Simulation summary

Within DFT-r2SCAN, thallium(I) nitrate (#59) is found to have a unit cell volume of 151.9 Å³ and a number of formula units Z of 2.
Within DFT-r2SCAN, K2GaB5O10·4H2O (C2221) is found to have a unit cell volume (120 atoms) of 1308 Å³ and a volume per atom of 10.90 Å³.
BaNi2S2 (#139) was studied in DFT-PBE, where its unit cell volume equals 180.9 Å³, its number of atoms in the cell equals 10 and its volume per atom equals 18.09 Å³.
FeCu2 (#69) was studied in EAM (force field) (remark: not the ground state), where its unit cell volume (12 atoms) equals 143.0 Å³.